Simulation summary

formula	symmetry	theory	result
BaSn2BrF5	P4/nmm	r2SCAN meta-GGA	average net Bader charge per Ba atom 1.74 e; average net Bader charge per Sn atom 1.55 e; average net Bader charge per Br atom -0.72 e; average net Bader charge per F atom -0.82 e
Co<sub>6</sub>Sc<sub>12</sub>Si	Im-3	r2SCAN meta-GGA	free-carrier plasma frequency 1.31 eV; square root of the mean-square Fermi velocity 1.72 ×10⁵ m/s; ρ<sub>0</sub> × λ 52.5 ×10⁻¹⁶ Ω m²; transport spin polarization 17 %